Computed values

## CsRuF5 (space group C2/c)
DFT-r2SCAN results
E(VB) − E(VB−1) in the spin channel of the valence-band maximum: 0.00 eV

## LiGd2AsS2 (space group Immm, orthorhombic)
DFT-r2SCAN results
E(VB) − E(VB−1) in the spin channel of the valence-band maximum: 0.16 eV

## SrCoAsO6 (space group P312)
r²SCAN+U results
E(VB) − E(VB−1) in the spin channel of the valence-band maximum: 0.18 eV

## CdI2-type CoBr2
r²SCAN+U+rVV10 results
E(VB) − E(VB−1) in the spin channel of the valence-band maximum: 0.00 eV